Calculated properties

We ran HISS on hexagonal Y2GeC (P63/mmc, #194) and found that its density of states within about 0.2 eV of the Fermi energy is 0.149 states/eV per atom.
We ran hybrid DFT (HSE06) on triclinic manganese titanium fluoride (MnTiF6) (P-1, #2) and found that its E_f is -3.4 eV atom⁻¹.
We ran revM11 on monoclinic lithium aluminum rhodium oxide (Li2AlRhO4) (P2/m, #10) and found that its theoretical smallest direct gap is 9.933 eV.
When As substituting for Hg in Cu2HgSnTe4 (I-42m) (1 in 4) is calculated with DFT (r2SCAN), the a is 6.281 Å, the unit-cell edge length c is 12.34 Å, the mean distance between the dopant and its 4 nearest neighbours is 2.836 Å and the change in cell volume per atom is 0.498 %.
When LaGa2(10-11) grown on BaAgP(10-12) is calculated with r²SCAN+rVV10, the shortest film–substrate distance is 2.47 Å and the interface dipole potential step ΔV is 0.97 eV.
When La_W in rhombohedral lanthanum tungsten oxide (La6WO12) (R-3, #148) is calculated with r²SCAN with HSE06 band edges (remark: further charges may be stable), the emission bandwidth at 300 K for electron capture by a center of charge -2 is 0.54 eV.
When Li2Hg2TeO6 (C2/m) is calculated with DFT (r2SCAN), the Bader volume averaged over Li sites is 3.2 Å3, the Bader volume averaged over Hg sites is 20.8 Å3, the Bader volume averaged over Te sites is 8.7 Å3 and the Bader volume averaged over O sites is 14.6 Å3.
When double perovskite LiBa2OsO6 is calculated with DFT (r2SCAN), the optical dielectric constant (real part, 633 nm) is 8.1 and the imaginary part of the dielectric constant at a wavelength of 633 nm is 0.61.